Simulation summary

Compound, Space group, Theory, Result
orthorhombic Si4 Ti1 V1, Amm2, PET-OMat-S (machine-learned potential), unit cell volume (12 atoms) 164.8 Å³
orthorhombic Ba1 Hf1 O6 Sr1 Ti1, Pmmm, GGA-PBE, cell volume (10 atoms) 135.4 Å³
Pd2Pt3Ga, C2/m, r²SCAN, unit cell volume 358.6 Å³; number of atoms in the cell 24
orthorhombic Cu1 K2 Mn1 Se4, Fddd, r²SCAN+rVV10, volume of the unit cell 1671 Å³; number of atoms in the cell 64
triclinic Al1 In1 O4 Sr1, P1, r²SCAN, unit-cell volume (Z = 4) 426.4 Å³
tetragonal Ca1 Rh1 Sn3, I4mm, r²SCAN, cell volume (Z = 2) 249.4 Å³; volume per atom 24.94 Å³
NdAlO3 perovskite, R-3c, PBE+D3, "volume of the unit cell (hexagonal axes, 30 atoms) 319.8 Å³"
orthorhombic In1 Mo1 O4, Cmmm, GGA-PBEsol, unit cell volume (Z = 2) 144.0 Å³